Simulation summary

r²SCAN + SOC run on Mn (P6_3/mmc) finished: spin magnetization μ₀M = 0.40 T
r²SCAN + SOC run on CoCr4Te8 (P-3m1) finished: spin magnetization μ₀M = 0.41 T
r²SCAN + SOC run on Fe5 Mn1 Ni6 (Cmmm) finished: spin magnetization μ₀M = 1.89 T
r²SCAN + SOC run on Cr2 Ni9 Sn1 (P4/mmm) finished: spin magnetization μ₀M = 0.36 T
r²SCAN + SOC run on Ba2GdNbO6 double perovskite (I4/m) finished: spin magnetization μ₀M = 0.53 T
r²SCAN + SOC run on VNi5Rh2 (Pbam) finished: spin magnetization μ₀M = 0.40 T